crystal & space group & method & remark & result \\
\hline
Ba2Lu2O5 & P4/mmm & r2SCAN-L & - & cell volume (Z = 1) 155.3 Å³ \\
O5Sn3Ti & Pmc2_1, #26 & r2SCAN & - & unit-cell volume (Z = 2) 280.1 Å³; volume per atom 15.56 Å³ \\
GaLa7O48Rb24Sb16 & P-3m1, #164 & r2SCAN & - & unit cell volume 2019 Å³; number of atoms in the cell 96 \\
CoO6P2 & C2, #5 & r2SCAN+U & - & unit cell volume (Z = 2) 235.3 Å³ \\
Nb2Ni4Zn3 & P-3m1, #164 & r2SCAN & - & unit cell volume 117.2 Å³; number of atoms in the cell 9 \\
Co6La12Pb & Im-3, #204 & PBE & - & unit cell volume (38 atoms) 1060 Å³ \\
HgS & Pm-3n, #223 & r2SCAN & - & unit cell volume (12 atoms) 387.8 Å³ \\
HCoO2 & Pnnm & SevenNet-0 (machine-learned potential) & - & conventional cell volume (Z = 2) 64.61 Å³ \\
P2Ra2S6 & P31m, #157 & r2SCAN+rVV10 & - & conventional cell volume 765.3 Å³; number of atoms in the cell 30 \\
S2SeSnZr & Pnma, #62 & r2SCAN+rVV10 & - & unit-cell volume 501.2 Å³; number of formula units Z 4; volume per atom 25.06 Å³ \\
In2Li9N5 & P-1, #2 & r2SCANh & - & conventional cell volume (32 atoms) 324.2 Å³; volume per atom 10.13 Å³ \\
zinc-blende AlP & - & r2SCAN+D3(BJ) & - & volume of the conventional unit cell (Z = 4) 162.5 Å³; volume per atom 20.31 Å³ \\
CoPd7 & Fm-3m & HSE06 & - & conventional cell volume (32 atoms) 473.0 Å³ \\
AgCa2 & I4/mcm, #140 & PET-OMAD-S (machine-learned potential) & - & volume of the conventional unit cell 354.6 Å³; number of formula units Z 4; volume per atom 29.55 Å³ \\
As2O2Te & R3m, #160 & rev-vdW-DF2 & - & unit-cell volume (hexagonal axes) 256.0 Å³; number of atoms in the cell 15 \\
K2Na2OI2 & I4/mmm & PBEsol & doubtful: it relaxed to a cell whose proportions differ from the given one's by over 8% & volume of the unit cell 425.1 Å³; number of formula units Z 2 \\
AuBa2ClO2 & R-3m, #166 & HISS & - & cell volume V (hexagonal axes, Z = 3) 464.3 Å³; volume per atom 25.79 Å³ \\
Ta4GaGeC2 & P-6m2 & PBEsol & - & cell volume V 112.1 Å³; number of atoms in the cell 8 \\
layered LiRhO2 & R-3m & PBE & - & unit cell volume (hexagonal axes, 12 atoms) 116.2 Å³ \\
HfNbO8Ti2 & Cm, #8 & SevenNet-l3i5 (machine-learned potential) & - & unit cell volume 321.3 Å³; number of atoms in the cell 24 \\
Hf2N3Ti & P2_1/m, #11 & PBEsol & - & cell volume 129.2 Å³; number of formula units Z 2; volume per atom 10.77 Å³ \\
Ca2HfO4 & I4/mmm, #139 & PBEsol & - & volume of the unit cell 196.2 Å³; number of formula units Z 2 \\
Cu5La4Pd2 & P2/m, #10 & r2SCAN & - & cell volume V 245.0 Å³; number of atoms in the cell 11 \\
LiRu3S6 & P-3m1, #164 & PBE+D3(BJ) & - & unit cell volume (Z = 1) 157.8 Å³ \\